Computed values

Q: What does r2SCAN+U give for Na<sub>3</sub>Fe<sub>2</sub>SbO<sub>6</sub> (C2/m, No. 12)?
A: The calculated electronic band gap is 1.8 eV.

Q: What does DFT (r2SCAN) give for Bi2MnSe4 (C2/m)?
A: The calculated electronic band gap is 1.1 eV.

Q: What does hybrid DFT (HSE06) give for Y<sub>2</sub>RhTa<sub>3</sub>O<sub>6</sub>F<sub>12</sub> (P-3, No. 147)?
A: The calculated electronic band gap is 4.7 eV.

Task: estimate the HSE03 result for Ba2AuInO4 (P4/mmm).
Answer: calculated electronic band gap 2.6 eV

Q: What does r2SCAN+rVV10 give for PbBi4Sb4Se (I4)?
A: The calculated electronic band gap is 0.0 eV.

Q: What does DFT (r2SCAN) give for Ca2Ir2P (C2/c)?
A: The calculated electronic band gap is 0.0 eV.

Q: What does DD-r2SCANH give for wurtzite CdSe (-2.25% [11-20] uniaxial strain, lateral dimensions fixed)?
A: The calculated electronic band gap is 1.7 eV.
In the lab, unstrained CdSe (α, P63mc) shows a band gap of 1.74 eV (298 K).

Q: What does DFT (r2SCAN) give for ScMgZr (P4/nmm, No. 129)?
A: The calculated electronic band gap is 0.0 eV.

Task: estimate the hybrid DFT (HSE06) result for Na<sub>2</sub>TlScBr<sub>6</sub> (R3, No. 146).
Answer: calculated electronic band gap 4.0 eV

Task: estimate the hybrid DFT (HSE06) result for Ba<sub>2</sub>NpN<sub>3</sub> (Cmme, No. 67).
Answer: calculated electronic band gap 0.5 eV

Task: estimate the hybrid DFT (HSE06) result for BaGa12O19 (P63mc).
Answer: calculated electronic band gap 4.1 eV

Task: estimate the hybrid DFT (HSE06) result for SrBe2MnF8 (C2/m).
Answer: calculated electronic band gap 5.9 eV

Task: estimate the DFT (LDA) result for Sn<sub>5</sub>Se<sub>7</sub> (C2/m, No. 12).
Answer: calculated electronic band gap 0.0 eV

Q: What does hybrid DFT (HSE06) give for Sc2Ag4Cu2B (I4/mmm) (on the lattice of Sc2Rh4Cu2B)?
A: The calculated electronic band gap is 0.0 eV.

Task: estimate the hybrid DFT (HSE06) result for YSiGe (P-6m2) (P-6m2 order with 33% unlike pairs).
Answer: calculated electronic band gap 0.0 eV

Q: What does DFT (r2SCAN) give for La<sub>2</sub>Zn<sub>4</sub>Ge<sub>3</sub>Si (P-4m2, No. 115)?
A: The calculated electronic band gap is 0.0 eV.

Task: estimate the QSGW with the vertex result for NaCl (at the r2SCAN geometry).
Answer: calculated electronic band gap 8.8 eV
Experimentally, it has a band gap of 8.5 eV (NaCl type).

Task: estimate the HISS result for Al<sub>3</sub>BP<sub>4</sub> (R3m, No. 160).
Answer: calculated electronic band gap 2.2 eV

Task: estimate the OFR2 result for NbSn<sub>2</sub> (I4/mcm, No. 140).
Answer: calculated electronic band gap 0.0 eV
Measurements on NbSn2 (Fddd) find a band gap of 0 eV (a metal, no gap).

Q: What does DFT (r2SCAN) give for Ca<sub>2</sub>RhGe<sub>2</sub> (P4/mbm, No. 127)?
A: The calculated electronic band gap is 0.0 eV.

Task: estimate the SCAN+rVV10 result for CaTi<sub>2</sub>Ir<sub>3</sub> (P4/mmm, No. 123).
Answer: calculated electronic band gap 0.0 eV

Q: What does r2SCAN+rVV10 give for C10H14Cl2N4O7P2 (C2/c)?
A: The calculated electronic band gap is 2.8 eV.

Task: estimate the TASK result for B<sub>5</sub>AlN<sub>4</sub>P<sub>2</sub> (R3, No. 146) ((0001)-plane biaxial strain: +1%).
Answer: calculated electronic band gap 3.1 eV

Task: estimate the HSE06+D3 result for ScSbTe3 (P3m1).
Answer: calculated electronic band gap 0.7 eV

Task: estimate the hybrid DFT (HSE06) result for In<sub>6</sub>SeS (P2/m, No. 10).
Answer: calculated electronic band gap 0.0 eV

Q: What does hybrid DFT (HSE06) give for antiperovskite Ca<sub>3</sub>SnO (Pm-3m, No. 221) (+1.5% [111] uniaxial strain, lateral dimensions fixed) (remark: doubtful)?
A: The calculated electronic band gap is 0.5 eV.

Q: What does hybrid DFT (HSE06) give for KBi(NO3)Cl3 (P21/c)?
A: The calculated electronic band gap is 4.8 eV.

Q: What does PBEsol+DMFT give for a (110) slab of ZrTi<sub>4</sub>Fe<sub>5</sub> (P4/mmm, No. 123) (d<sub>slab</sub> = 4.2 Å)?
A: The calculated electronic band gap is 0.0 eV.

Task: estimate the hybrid DFT (HSE06) result for Rb<sub>6</sub>IBr<sub>2</sub>Cl<sub>3</sub> (C2/m, No. 12).
Answer: calculated electronic band gap 5.0 eV

Task: estimate the hybrid DFT (HSE06) result for V2Te (P4/nmm).
Answer: calculated electronic band gap 0.0 eV

Q: What does hybrid DFT (HSE06) give for Sr<sub>2</sub>YbOsO<sub>6</sub> (P2<sub>1</sub>/c, No. 14)?
A: The calculated electronic band gap is 2.1 eV.

Task: estimate the DFT (PBEsol) result for Zn<sub>3</sub>GeS<sub>4</sub> (Pmm2, No. 25).
Answer: calculated electronic band gap 0.9 eV